DFT results

orthorhombic MgCrO4 (magnesium chromate(VI)) (No. 63), Fe atom occupying a Mg lattice site by r2SCAN with HSE06 band edges (remark: further charges may be stable) => emission linewidth at 300 K for hole capture by the 0 charge state 0.46 eV